Simulation summary

monoclinic Zr3InN [#12] by r2SCAN → mean Bader basin volume V_Bader of Zr 18.2 Å3, mean Bader basin volume V_Bader of In 27.8 Å3, mean Bader basin volume V_Bader of N 12.1 Å3
tetragonal La2ZnAl [#123] by r2SCAN → mean Bader basin volume V_Bader of La 25.6 Å3, mean Bader basin volume V_Bader of Zn 27.0 Å3, mean Bader basin volume V_Bader of Al 30.3 Å3
monoclinic Cu3AsSeS3 [#8] by r2SCAN → mean Bader basin volume V_Bader of Cu 13.7 Å3, mean Bader basin volume V_Bader of As 16.8 Å3, mean Bader basin volume V_Bader of Se 25.8 Å3, mean Bader basin volume V_Bader of S 22.5 Å3
YZnIn [P63mc] by r2SCAN → mean Bader basin volume V_Bader of Y 17.2 Å3, mean Bader basin volume V_Bader of Zn 21.5 Å3, mean Bader basin volume V_Bader of In 29.1 Å3
rhombohedral ScAu2Zn2Ga2 [#166] by r2SCAN → mean Bader basin volume V_Bader of Sc 11.0 Å3, mean Bader basin volume V_Bader of Au 24.0 Å3, mean Bader basin volume V_Bader of Zn 15.1 Å3, mean Bader basin volume V_Bader of Ga 16.1 Å3
monoclinic Cr2Ni5Rh5 [#12] by r2SCAN → mean Bader basin volume V_Bader of Cr 9.9 Å3, mean Bader basin volume V_Bader of Ni 10.9 Å3, mean Bader basin volume V_Bader of Rh 14.9 Å3
tetragonal Sc2CoAg [#123] by r2SCAN → mean Bader basin volume V_Bader of Sc 11.5 Å3, mean Bader basin volume V_Bader of Co 22.0 Å3, mean Bader basin volume V_Bader of Ag 26.0 Å3
tetragonal La2RhGa10 [#139] by r2SCAN → mean Bader basin volume V_Bader of La 23.1 Å3, mean Bader basin volume V_Bader of Rh 20.1 Å3, mean Bader basin volume V_Bader of Ga 18.6 Å3
monoclinic Mg8Cu2Au [#12] by r2SCAN → mean Bader basin volume V_Bader of Mg 8.0 Å3, mean Bader basin volume V_Bader of Cu 46.4 Å3, mean Bader basin volume V_Bader of Au 50.9 Å3
monoclinic CsLiSeO3·2H2O [#8] by r2SCAN → mean Bader basin volume V_Bader of Cs 37.6 Å3, mean Bader basin volume V_Bader of Li 3.1 Å3, mean Bader basin volume V_Bader of H 1.8 Å3, mean Bader basin volume V_Bader of Se 17.9 Å3, mean Bader basin volume V_Bader of O 18.7 Å3
CsMgBr3 [P63/mmc] by r2SCAN+rVV10 → mean Bader basin volume V_Bader of Cs 38.4 Å3, mean Bader basin volume V_Bader of Mg 5.8 Å3, mean Bader basin volume V_Bader of Br 38.3 Å3
triclinic SrIn7Sn4 [#2] by r2SCAN → mean Bader basin volume V_Bader of Sr 21.4 Å3, mean Bader basin volume V_Bader of In 27.7 Å3, mean Bader basin volume V_Bader of Sn 31.4 Å3
orthorhombic ZrPtSb [#62] by r2SCAN → mean Bader basin volume V_Bader of Zr 15.1 Å3, mean Bader basin volume V_Bader of Pt 23.5 Å3, mean Bader basin volume V_Bader of Sb 21.8 Å3
hexagonal YZrRh [#189] by r2SCAN → mean Bader basin volume V_Bader of Y 16.7 Å3, mean Bader basin volume V_Bader of Zr 18.1 Å3, mean Bader basin volume V_Bader of Rh 31.9 Å3
monoclinic Nb5Ru6In [#10] by r2SCAN → mean Bader basin volume V_Bader of Nb 13.2 Å3, mean Bader basin volume V_Bader of Ru 18.2 Å3, mean Bader basin volume V_Bader of In 15.3 Å3
triclinic C16H11BrN2O3 [#2] by r2SCAN+rVV10 → mean Bader basin volume V_Bader of C 9.8 Å3, mean Bader basin volume V_Bader of H 6.5 Å3, mean Bader basin volume V_Bader of O 15.4 Å3, mean Bader basin volume V_Bader of N 11.2 Å3, mean Bader basin volume V_Bader of Br 35.8 Å3
orthorhombic Ca4PtGe3 [#25] by r2SCAN → mean Bader basin volume V_Bader of Ca 15.2 Å3, mean Bader basin volume V_Bader of Pt 36.6 Å3, mean Bader basin volume V_Bader of Ge 33.3 Å3
tetragonal Y3Ag2Au [#123] by r2SCAN → mean Bader basin volume V_Bader of Y 16.6 Å3, mean Bader basin volume V_Bader of Ag 30.0 Å3, mean Bader basin volume V_Bader of Au 31.4 Å3
Tl2BaSnSe4 [I-42m] by r2SCAN+rVV10 → mean Bader basin volume V_Bader of Tl 29.2 Å3, mean Bader basin volume V_Bader of Ba 27.2 Å3, mean Bader basin volume V_Bader of Sn 20.2 Å3, mean Bader basin volume V_Bader of Se 33.7 Å3
rhombohedral Ca3SiO5 [R3m] by r2SCAN → mean Bader basin volume V_Bader of Ca 12.6 Å3, mean Bader basin volume V_Bader of Si 2.8 Å3, mean Bader basin volume V_Bader of O 16.8 Å3
monoclinic KCaSbS4 [#11] by r2SCAN+rVV10 → mean Bader basin volume V_Bader of K 21.6 Å3, mean Bader basin volume V_Bader of Ca 14.1 Å3, mean Bader basin volume V_Bader of Sb 17.8 Å3, mean Bader basin volume V_Bader of S 34.3 Å3
monoclinic Na2CuHgF6 [#14] by r2SCAN+U → mean Bader basin volume V_Bader of Na 8.3 Å3, mean Bader basin volume V_Bader of Cu 9.5 Å3, mean Bader basin volume V_Bader of Hg 18.8 Å3, mean Bader basin volume V_Bader of F 14.8 Å3
monoclinic Rb3SnBr7 [#8] by r2SCAN+rVV10 → mean Bader basin volume V_Bader of Rb 29.7 Å3, mean Bader basin volume V_Bader of Sn 14.7 Å3, mean Bader basin volume V_Bader of Br 39.9 Å3
tetragonal Ba3SrS4 [#123] by r2SCAN+rVV10 → mean Bader basin volume V_Bader of Ba 27.2 Å3, mean Bader basin volume V_Bader of Sr 20.4 Å3, mean Bader basin volume V_Bader of S 37.3 Å3